PW91 gives B20 CoSi (P2_13) a cell volume of 87.06 Å³, a number of atoms in the cell of 8 and a volume per atom of 10.88 Å³.

r²SCAN+U gives cubic CuLiO2 (Fd-3m) a cell volume V (Z = 16) of 546.6 Å³.

DFT-r2SCAN gives TaCoGe (F-43m) a cell volume V of 181.7 Å³, a number of atoms in the cell of 12 and a volume per atom of 15.14 Å³.

DFT-HSE06 gives monoclinic MnTi3O8 (Cm) a cell volume of 274.9 Å³ and a number of formula units Z of 2.

DFT-PBEsol gives tetragonal Cu4Pd5V (P4/mmm) a unit cell volume (10 atoms) of 131.9 Å³.

DFT-r2SCAN gives Sn3Ta7O20 (Cc) a volume of the unit cell of 1572 Å³ and a number of formula units Z of 4.

DFT-r2SCAN gives monoclinic PtSnVTe6 (Cm) a volume of the conventional unit cell of 518.7 Å³ and a number of formula units Z of 2.

r²SCAN+U predicts that CeYSc2O6 (Pmc21) has a unit cell volume of 254.0 Å³ and a number of formula units Z of 2.

DFT-PBEsol gives rhombohedral Hg2Cd5Se7 (R3m) a cell volume V (hexagonal axes, 42 atoms) of 1195 Å³.

PET-OMat-S (machine-learned potential) predicts that triclinic Ga2Rb2Br5Cl (P1) has a unit cell volume of 395.6 Å³ and a number of formula units Z of 1.

BEEF-vdW predicts that NbWRuCu (Pmm2) has a cell volume V of 60.43 Å³ and a number of atoms in the cell of 4.

MACE-MPA-0 (machine-learned potential) gives MnZnSe2 (R-3m) (remark: not the ground state) a cell volume (hexagonal axes) of 238.4 Å³, a number of atoms in the cell of 12 and a volume per atom of 19.87 Å³.

DFT (LDA) gives rhombohedral BiAsSe3 (R3m) a unit cell volume (hexagonal axes) of 364.0 Å³ and a number of atoms in the cell of 15.

r²SCAN+rVV10 predicts that orthorhombic HfCaS3 (Cmcm) has a unit cell volume (Z = 4) of 421.0 Å³.

DFT-r2SCAN gives cubic GaScLa2O6 (Fm-3m) a cell volume V (Z = 4) of 498.8 Å³.

MEAM (force field) gives orthorhombic Pd2Co (Immm) a unit cell volume (Z = 2) of 80.23 Å³.

r²SCAN+U gives orthorhombic CrSrO2 (Cmcm) a unit cell volume (Z = 4) of 236.6 Å³.

DFT-PBEsol predicts that rhombohedral Hg7Se5Te2 (R3m) has a volume of the conventional unit cell (hexagonal axes, Z = 3) of 1277 Å³.

PET-OMat-S (machine-learned potential) predicts that monoclinic NiMgO2 (C2/m) has a volume of the unit cell of 228.4 Å³ and a number of atoms in the cell of 24.

PET-MAD-S 1.6 (machine-learned potential) predicts that monoclinic Zn2BeHgS2Se2 (P2) has a unit cell volume (Z = 1) of 169.2 Å³.

rev-vdW-DF2 gives B2 HfCo (Pm-3m) a unit cell volume (Z = 1) of 30.49 Å³.

PBE+D3(BJ) gives orthorhombic HfF2I2 (Cmmm) a volume of the conventional unit cell (Z = 2) of 309.1 Å³.

SevenNet-0 (machine-learned potential) gives pyrochlore Hf2Y2O7 (Fd-3m) a unit cell volume of 1166 Å³ and a number of formula units Z of 8.

DFT-PBEsol predicts that cubic ordered AgBr0.25Cl0.75 (Pm-3m) has a unit cell volume of 167.1 Å³, a number of atoms in the cell of 8 and a volume per atom of 20.89 Å³.

PET-OMat-S (machine-learned potential) gives BaCa (P4/nmm) (remark: doubtful: it relaxed to a cell whose proportions differ from the given one's by over 8%) a unit-cell volume of 212.1 Å³, a number of formula units Z of 2 and a volume per atom of 53.01 Å³.

EAM (force field) gives orthorhombic ordered W0.5Mo0.5 (Cmmm) a unit-cell volume of 63.38 Å³ and a number of atoms in the cell of 4.

DFT-r2SCAN predicts that hexagonal AuYSi (P-6m2) has a unit cell volume (3 atoms) of 62.40 Å³.

r²SCAN+U predicts that tetragonal FeCuO2 (I-42d) has a volume of the conventional unit cell of 190.2 Å³ and a number of atoms in the cell of 16.

r²SCAN+U predicts that NdCrO4 (I41/amd) has a unit cell volume (24 atoms) of 344.2 Å³.

DFT-r2SCAN predicts that tetragonal TiHfCN (P4/nmm) has a volume of the conventional unit cell of 88.56 Å³ and a number of formula units Z of 2.

r²SCAN+D3(BJ) gives MgYCuP2 (P3m1) a unit cell volume (5 atoms) of 92.58 Å³.

DFT-PBEsol gives VRh2 (Pnma) a unit cell volume of 160.7 Å³ and a number of formula units Z of 4.